Computed values

cubic cesium hafnium fluoride (Cs2HfF6) in Fm-3m, cubic was studied in PET-MAD-S 1.6 (machine-learned potential) (remark: without LO-TO splitting), where its highest zone-center phonon frequency equals 572 cm-1.

Within DFT (r2SCAN), Hf2Sn2O in P-3m1 (remark: without LO-TO splitting) is found to have a highest zone-center phonon frequency of 363 cm-1.

rhombohedral Au-Cd-Ga compound AuCd5Ga4 in R-3m, rhombohedral was studied in DFT (PBEsol) (remark: without LO-TO splitting), where its highest zone-center phonon frequency equals 136 cm-1.

Within PET-MAD-S 1.6 (machine-learned potential), cubic FrCsAgTlCl6 in F-43m, cubic (remark: without LO-TO splitting) is found to have a highest zone-center phonon frequency of 231 cm-1.

orthorhombic strontium zinc oxide (SrZnO2) in Cmcm, orthorhombic was studied in rigid-ion Morse (force field) (remark: without LO-TO splitting), where its highest zone-center phonon frequency equals 750 cm-1.

rhombohedral GeSn2S3Se3 in R3, rhombohedral was studied in rVV10 (remark: without LO-TO splitting), where its highest zone-center phonon frequency equals 298 cm-1.

triclinic barium silver tungsten oxide (BaAgW2O8) in P-1, triclinic was studied in DFT (r2SCAN) (remark: without LO-TO splitting), where its highest zone-center phonon frequency equals 920 cm-1.

CaHOF in R3m (+1.6% biaxial strain in the (0001) plane) was studied in DFT (r2SCAN) (remark: without LO-TO splitting), where its highest zone-center phonon frequency equals 3663 cm-1.

tetragonal Mg-Ir-Cu compound Mg4IrCu3 in P4/mmm, tetragonal was studied in DFT (PBEsol) (remark: without LO-TO splitting), where its highest zone-center phonon frequency equals 318 cm-1.

Within PBEsol0, trigonal cesium sodium iodide (CsNa2I3) in P-3m1, trigonal (remark: without LO-TO splitting) is found to have a highest zone-center phonon frequency of 158 cm-1.

Within DFT (PBEsol), cubic sodium magnesium antimonide (NaMgSb) in F-43m, cubic (remark: without LO-TO splitting) is found to have a highest zone-center phonon frequency of 202 cm-1.